## Na$_{2}$Zn(SeO$_{4}$)$_{2}$·2H$_{2}$O in P$\bar{1}$
HSE06 results
calculated least direct gap: 5.63 eV
calculated band gap with spin-orbit coupling: 5.45 eV

## O8 Pb1 Se2 Tl2 in R$\bar{3}$m
HSE06 results
calculated least direct gap: 5.06 eV
calculated band gap with spin-orbit coupling: 4.59 eV
calculated least direct gap with spin-orbit coupling: 4.81 eV

## Al4 Sb2 Sn1 Te1 in I$\bar{4}$2m
HSE06+D3 results
calculated least direct gap: 1.69 eV
calculated band gap with spin-orbit coupling: 1.37 eV
density: 4.35 g/cm³
energy above competing phases: 57 meV/atom

## RbLi2SeCl in I4mm
HSE06 results
calculated least direct gap: 4.05 eV
calculated band gap with spin-orbit coupling: 3.89 eV

## Hf2 Li6 N8 Sr1 Zr2 in R$\bar{3}$m
HSE06 results
calculated least direct gap: 2.69 eV
calculated band gap with spin-orbit coupling: 1.80 eV

## CdI2-type SiS$_{2}$
HSE06+D3 results
calculated least direct gap: 2.89 eV
density: 2.97 g/cm³
energy above competing phases: 39 meV/atom
experiment: SiS2 (orthorhombic, Ibam): density = 2.04 g/cm³

## Bi1 La1 Sr4 Te4 in I4/m
HSE06 results
calculated least direct gap: 1.31 eV
calculated band gap with spin-orbit coupling: 0.83 eV

## Al1 Cr1 O6 Sb1 in P$\bar{4}$2$_{1}$m
HSE06 results
calculated least direct gap: 0.80 eV